- NbMoSe3Te (P3m1), -3% biaxial strain in the (0001) plane: rVV10 lowest zone-center optical phonon frequency (negative if imaginary) 22.35 cm⁻¹
- SrSbNO2 (Ima2): r2SCAN lowest zone-center optical phonon frequency (negative if imaginary) -43.17 cm⁻¹
- tetragonal C1 Ge3 Si2 (I-4m2): GFN1-xTB (tight binding) lowest zone-center optical phonon frequency (negative if imaginary) 61.54 cm⁻¹
- triclinic Br1 C2 N1 O1 (P-1): r²SCAN+D3(BJ) lowest zone-center optical phonon frequency (negative if imaginary) 36.93 cm⁻¹
- hR24-WB3: PET-OMat-S (machine-learned potential) lowest zone-center optical phonon frequency (negative if imaginary) 171.5 cm⁻¹
- cubic In1 Ir1 Mg1 Ti1 (F-43m): N12 lowest zone-center optical phonon frequency (negative if imaginary) 140.6 cm⁻¹, linear birefringence (e-ray index minus o-ray index) 0.000
- trigonal H6 In1 K1 Ru1 (P312): HSE06 lowest zone-center optical phonon frequency (negative if imaginary) 75.42 cm⁻¹
- Sn3NO4F3 (R3): r2SCAN lowest zone-center optical phonon frequency (negative if imaginary) 47.47 cm⁻¹, mean electronic dielectric constant ε_∞ 3.425, orientationally averaged refractive index in the long-wavelength limit 1.851
- hexagonal NbB2, +1.6% biaxial strain in the (10-10) plane: vdW-DF3-opt2 lowest zone-center optical phonon frequency (negative if imaginary) 383.3 cm⁻¹
- LiVF6 (C2/m), -1.2% uniaxial strain along [001]: r²SCAN+D3(BJ) lowest zone-center optical phonon frequency (negative if imaginary) -47.49 cm⁻¹, mean electronic dielectric constant ε_∞ 2.497, orientationally averaged refractive index in the long-wavelength limit 1.580
- tetragonal ordered ZnSn0.5Ge0.5N2 (I-4): B3LYP lowest zone-center optical phonon frequency (negative if imaginary) 160.2 cm⁻¹
- tetragonal Al2 Nb1 Pt1 (P4/mmm), +1.5% uniaxial strain along [001]: r2SCAN lowest zone-center optical phonon frequency (negative if imaginary) 94.55 cm⁻¹